DFT results

YMo(BO3)2 (space group R-3, rhombohedral) was studied in r2SCAN+U, where its magnetic moment equals 0.0 μB/atom.